monoclinic P$_{2}$S$_{6}$SbTl (P2$_{1}$), F$_{\mathrm{S}}$ center, 2a (0.09, 0.7, 0.23), allowed μ$_{i}$ giving the lowest defect ΔH$_{f}$ | r²SCAN+rVV10 with HSE06 band edges | formation energy at the VBM for charge state +1 -0.67 eV | formation energy at the VBM for charge state -1 2.52 eV
Ta2CoPt2CuAl2 (P-4m2) | DFT (r2SCAN) | net magnetization 0.2 μ_B/atom
orthorhombic C$_{8}$H$_{24}$Cl$_{4}$N$_{2}$Pb (Cmc2$_{1}$) | r²SCAN+rVV10 | electron effective mass along the b axis 0.37 m_e | effective mass of electrons along the crystallographic c axis 0.74 m_e
triclinic C$_{24}$H$_{10}$Cr$_{2}$F$_{4}$O$_{10}$P$_{2}$ (P-1) | hybrid DFT (HSE06) | calculated minimum direct band gap 4.10 eV | calculated energy gap including spin-orbit interaction 4.09 eV